{"compound": "C18Br6", "space_group": "#43", "system": "at a pressure of 3 GPa", "method": "GW (G0W0@PBEsol)", "computed band gap [eV]": 2.1}
{"compound": "ZnInAlTe3Se", "space_group": "P1", "system": "(001) surface, ending in half a plane of In over Te, from the bulk band edges", "method": "HSE06", "surface ionization energy [eV]": 5.3}
{"compound": "RhF3", "space_group": "#167", "system": "vacant F site (Va_F)", "method": "r2SCAN with HSE06 band edges", "transition level above valence band (+1/0) [eV]": 1.02, "transition level below conduction band (+1/0) [eV]": 2.13, "transition level above valence band (0/-1) [eV]": 1.95, "transition level below conduction band (0/-1) [eV]": 1.20}
{"compound": "InSeO3F", "space_group": "#11", "system": "(100) surface, 8.4 Å thick", "method": "HSE06", "computed smallest direct gap [eV]": 4.250}
{"compound": "K2Li2TiSe4", "space_group": "#121", "method": "r2SCAN+rVV10", "remark": "elastically unstable", "elastic constant (C11) [GPa]": 30.3, "elastic constant (C12) [GPa]": 10.9, "elastic constant (C13) [GPa]": 16.0, "elastic constant (C33) [GPa]": 35.6, "elastic constant (C44) [GPa]": -10.8, "elastic constant (C66) [GPa]": 9.0}
{"compound": "Zr8Ge8Sb3AsTe4", "space_group": "#35", "system": "(001) surface, slab: large", "method": "RPBE", "adsorption energy of H by RPBE [eV]": 0.01, "adsorption energy of OH by RPBE [eV]": 0.41, "adsorption energy of H less that of OH by RPBE [eV]": -0.40}
{"compound": "BaCaAg2As2", "space_group": "P-3m1", "method": "r2SCAN+rVV10", "vibrational free energy (50 K) [meV/atom]": 21, "vibrational free energy (100 K) [meV/atom]": 14, "vibrational free energy (200 K) [meV/atom]": -13, "vibrational free energy (298 K) [meV/atom]": -51, "vibrational free energy (600 K) [meV/atom]": -214, "vibrational free energy (1000 K) [meV/atom]": -489}
{"compound": "MgZn3O4", "space_group": "#31", "method": "an optimally tuned hybrid (PBE-based, with a spin-orbit correction)", "computed excess of the least direct gap over the band gap, by the optimally tuned hybrid [eV]": 0.00}
{"compound": "La4NiIn12", "space_group": "#229", "method": "r2SCAN", "bulk modulus [GPa]": 61}
{"compound": "Pt8Zn4Si3Ge", "space_group": "#8", "method": "r2SCAN", "volume [Å³/atom]": 16}
{"compound": "Ba3Sc4O9", "space_group": "R-3", "method": "r2SCAN", "hole Frohlich coupling": 3.79, "hole polaron binding [meV]": 238, "hole polaron mass [m_e]": 3.8, "mean longitudinal polar phonon [meV]": 60}
{"compound": "BaAg2GeS4", "space_group": "#121", "system": "(001) surface", "method": "r2SCAN+rVV10", "surface ionization energy [eV]": 5.2}
{"compound": "CaIn2S4", "space_group": "Cccm", "system": "interstitial In", "method": "HSE06", "remark": "further charges may be stable", "transition level above valence band (+3/+1) [eV]": 0.61, "transition level below conduction band (+3/+1) [eV]": 2.50, "transition level above valence band (+1/0) [eV]": 3.08, "transition level below conduction band (+1/0) [eV]": 0.02}
{"compound": "AgPdF5", "space_group": "#71", "method": "r2SCAN", "nearest neighbours (Pd–F) [Å]": 1.94, "nearest neighbours (Ag–F) [Å]": 2.11}
{"compound": "P-3m1 TiTe2(0001) on Pm-3m Sc3InN(100)", "method": "r2SCAN+rVV10", "work of separation [J/m²]": 1.45, "shortest distance across [Å]": 2.85, "contact potential [eV]": 1.56}
{"compound": "YTi4Rh5", "space_group": "P4/mmm", "method": "r2SCAN", "plasma frequency [eV]": 3.75, "rms Fermi velocity [×10⁵ m/s]": 3.27, "resistivity times mean free path [×10⁻¹⁶ Ω m²]": 12.2, "lowest plasma frequency [eV]": 1.51, "highest plasma frequency [eV]": 4.47, "resistivity times mean free path along best axis [×10⁻¹⁶ Ω m²]": 8.66}
{"compound": "La2NiPt0.25Ti0.75O6", "space_group": "#14", "system": "random alloy", "method": "HSE06", "computed band gap [eV]": 4.0}
{"compound": "TlInS2", "space_group": "#166", "system": "electrons", "method": "HSE06 + spin-orbit coupling", "highest power factor over relaxation time (300 K) [×10¹⁰ W/(m K² s)]": 15, "highest power factor over relaxation time (600 K) [×10¹⁰ W/(m K² s)]": 39, "highest power factor over relaxation time (900 K) [×10¹⁰ W/(m K² s)]": 62}
{"compound": "LaYO3", "space_group": "Ibca", "method": "r2SCAN", "electron Frohlich coupling": 2.22, "electron polaron binding [meV]": 150, "electron polaron mass [m_e]": 0.95, "mean longitudinal polar phonon [meV]": 65}
{"compound": "WSeTe on MoTeS", "method": "r2SCAN+rVV10 with HSE06 band edges", "remark": "unreliable, as it has next to no gap; this method failed a lab check: barrier for holes", "hole barrier from the lower sheet into the upper [eV]": -1.30}
{"compound": "arsenopyrite-type RhSb2", "system": "uniaxial [100] strain of -2.4%", "method": "HSE06", "computed band gap [eV]": 0.2}
{"compound": "SnGe4Te4Se", "space_group": "#160", "method": "r2SCAN+rVV10 shifted to the HSE06 gap", "refractive index at 589 nm (across c)": 5.62, "refractive index at 589 nm (along c)": 6.23}
{"compound": "Au7P10I", "space_group": "#162", "system": "calculated at 300 K", "method": "r2SCAN", "lattice thermal conductivity within one 100 nm grain (a) [W/(m K)]": 1.7, "lattice thermal conductivity within one 100 nm grain (b) [W/(m K)]": 1.7, "lattice thermal conductivity within one 100 nm grain (c) [W/(m K)]": 3.3}
{"compound": "Ca4SeS3", "space_group": "#123", "method": "r2SCAN", "hole mass (in the ab plane) [m_e]": 0.67, "hole mass (along c) [m_e]": 1.4}
{"compound": "LaYTa2O8", "space_group": "#8", "system": "periodic 2/2 multilayer", "method": "PBEsol", "volume [Å³/atom]": 13}
{"compound": "C8H8N18O8", "space_group": "#2", "method": "HSE06+D3", "mean electron effective mass [m_e]": 8.95}
{"compound": "Mg6Rh2Au", "space_group": "#164", "method": "r2SCAN", "nearest neighbours (Mg–Au) [Å]": 2.61, "nearest neighbours (Mg–Rh) [Å]": 2.69}
{"compound": "Hf2TiMoN4", "space_group": "#10", "method": "optB86b-vdW", "density of states within about 0.2 eV of the Fermi level [states/eV per atom]": 0.317}
{"compound": "brannerite-type ZnV2O6", "space_group": "#12", "system": "Ni at the Zn position (Ni_Zn), in the growth limit that most favours this defect", "method": "r2SCAN with HSE06 band edges", "formation energy with Fermi level in mid gap [eV]": 0.12}
{"compound": "Ca5PdAu2", "space_group": "#55", "method": "r2SCAN", "field gradient Vzz (Pd) [×10²¹ V/m²]": -7.25, "field gradient's asymmetry (Pd)": 0.51, "quadrupole coupling size (Pd) [MHz]": 116, "highest NQR line (Pd) [MHz]": 33.2}
{"compound": "Ca2MgNi16", "space_group": "#160", "method": "r2SCAN", "states at the Fermi level per eV per atom of its element (Ca 3d)": 0.13, "states at the Fermi level per eV per atom of its element (Ni 3d)": 1.04}
{"compound": "MnInO3", "space_group": "#2", "method": "r2SCAN+U", "elastic constant (C44) [GPa]": 67.1, "elastic constant (C55) [GPa]": 84.1, "elastic constant (C66) [GPa]": 79.1, "elastic constant (C14) [GPa]": -1.2, "elastic constant (C15) [GPa]": -8.9, "elastic constant (C16) [GPa]": 26.1}